formula	space group	theory	enthalpy of mixing ΔH<sub>mix</sub> from the Pm-3m end members Fe<sub>3</sub>Ga and Fe<sub>3</sub>Al [meV/atom]	ν (Hill average)	isotropic aggregate V<sub>P</sub> [km/s]	transverse acoustic velocity v<sub>T</sub> in polycrystalline form [km/s]	elastic-constant Debye temperature T<sub>D</sub> [K]
Fe<sub>9</sub>Al<sub>2</sub>Ga	P-3m1, trigonal	PBEsol	1.218	0.353	5.946	2.837	418.8